Computed values

1. Sc$_8$CoPt$_2$ (C2/m, monoclinic): r²SCAN net magnetic moment 0.0 μB per atom